Computed values

formula & space group & theory & remark & result \\
\hline
Ti6AlPb & P-3m1, trigonal & DFT-HSE06 & - & unit cell volume 277.6 Å³; number of atoms in the cell 16 \\
Ba2FeCrO8 & P21/m, monoclinic & r2SCAN+U & - & conventional cell volume (24 atoms) 367.0 Å³ \\
CdZnBe3S5 & P21 & HSEsol & - & cell volume (Z = 2) 335.6 Å³; volume per atom 16.78 Å³ \\
Zn2GeSiP4 & I-4, tetragonal & DFT (LDA) & - & conventional cell volume 299.8 Å³; number of formula units Z 2 \\
KGaSnS4 & I-4, tetragonal & DFT-HSE06 & - & volume of the conventional unit cell 403.9 Å³; number of atoms in the cell 14 \\
La4RuAu3 & Pmm2, orthorhombic & PET-OMAD-S (machine-learned potential) & doubtful: it relaxed to a cell whose proportions differ from the given one's by over 8% & unit cell volume 204.9 Å³; number of formula units Z 1; volume per atom 25.62 Å³ \\
BaIrRhB2 & I-4m2 & DFT-PBEsol & - & cell volume V (Z = 2) 171.2 Å³ \\
Ti2VO5 & C2/c, monoclinic & DFT-r2SCAN & - & unit-cell volume (Z = 4) 337.6 Å³; volume per atom 10.55 Å³ \\
CdHg5Te6 & P31m, trigonal & Stillinger-Weber (force field) & - & unit cell volume (12 atoms) 404.9 Å³ \\
Pb2VO3F2 & I4mm, tetragonal & r2SCAN+rVV10 & - & unit cell volume 236.8 Å³; number of atoms in the cell 16 \\
NaCuInGaO4 & P3m1, trigonal & DFT-PBE & - & unit cell volume (8 atoms) 108.4 Å³; volume per atom 13.55 Å³ \\
Zr4CN & I41md, tetragonal & DFT-r2SCAN & - & cell volume 399.8 Å³; number of formula units Z 4 \\